r2SCAN+rVV10 run on Nb3ICl7 in P3m1 finished: high-frequency edge of the phonon DOS = 376 cm⁻¹, highest Γ-point LO phonon wavenumber = 375 cm⁻¹, arithmetic mean of the phonon frequencies = 201 cm⁻¹, Debye characteristic temperature from the first moment of the phonon spectrum = 386 K, zero-point energy = 37.5 meV/atom
r2SCAN meta-GGA run on Cs2IrO4Rb in I-4m2 finished: net magnetic moment μ = 0.00 μ_B/atom
r2SCAN meta-GGA run on NSScZr in R3m finished: absolute value of the nuclear quadrupole coupling constant of zirconium = 4.69 MHz, highest Zr NQR frequency = 1.41 MHz, electric field gradient (EFG) V_zz at nitrogen nuclei = -0.45 ×10²¹ V/m², nitrogen electric field gradient (EFG) asymmetry parameter = 0.00, absolute value of the nuclear quadrupole coupling constant of nitrogen = 0.223 MHz, highest N NQR frequency = 0.167 MHz
isotropic Eliashberg theory in r2SCAN run on BeNbTe in Cmcm finished: superconducting T_c within the isotropic approximation to Eliashberg theory = 5.8 K
r2SCAN+rVV10 run on C18H14FNO4 in P21 finished: conduction-band density-of-states effective mass = 4.3 m₀, conduction-band effective DOS at 300 K = 2.3e+20 cm^-3, ΔE to next CB = 0.13 eV, effective mass of a hole (m*_h) = 32 m₀, m_h* (DOS) = 13 m₀, N_V (300 K) = 1.1e+21 cm^-3
PBEsol+DMFT run on Cl6NbRb2 in Fm-3m finished: maximum long-time d-shell magnetic moment in the paramagnetic phase = 0.912 μ_B, highest instantaneous on-site magnetic moment of the d electrons = 1.592 μ_B
r2SCAN meta-GGA run on F6GaLiRb2 in R-3m finished: one-dimensional rms displacement of Rb atoms at 0 K = 0.048 Å, one-dimensional rms displacement of Li atoms at 0 K = 0.095 Å, one-dimensional rms displacement of Ga atoms at 0 K = 0.039 Å, one-dimensional rms displacement of F atoms at 0 K = 0.066 Å
N12 run on (100)-oriented CoCuTi6 surface in I4/mmm, 4.2 Å film finished: mean density of states in a window of roughly ±0.2 eV centred on E_F = 1.404 states/eV per atom
HSE06 with r2SCAN's spin-orbit shift run on TiNBr on WS2 finished: calculated band gap of WS2 = 2.04 eV, calculated band gap of TiNBr = 1.60 eV
r2SCAN+rVV10 run on Ag2Sb2Sr in P4/nmm finished: spectral width of the hyperbolic regime = 0.88 eV, average interband ε₂ between 800 and 2500 nm = 11
r2SCAN+rVV10 run on C11H9AgCl4N2O2 in P21 finished: hull distance = 335 meV/atom, crystal binding energy relative to isolated atoms = 4.66 eV/atom, calculated density = 2.23 g/cm3
GW (G₀W₀@r2SCAN) run on Cd3Hg2S4Te in Imm2 finished: calculated lowest direct bandgap = 0.667 eV
r2SCAN meta-GGA run on BaCuZn3 in Cmcm finished: CIE 1976 lightness = 83, CIELAB a* (+ red, − green) = 1, colour coordinate b* = 1, metric chroma C*_ab = 2
r2SCAN meta-GGA run on SrPdPtGa2 in P4/nmm finished: avg. Bader vol. (Sr) = 18.0 Å^3, avg. Bader vol. (Pd) = 22.0 Å^3, avg. Bader vol. (Pt) = 27.7 Å^3, avg. Bader vol. (Ga) = 15.7 Å^3
r2SCAN+U run on MnGeTeO6 in P-31c finished: hull distance = 0.0 meV/atom, calculated density = 5.71 g/cm3, E_form (SOC) = -1.659 eV/atom
PET-OMat-S (machine-learned potential) run on S2Sc5Se3SiY in Cm finished: formation energy from the elements = -1.60 eV/atom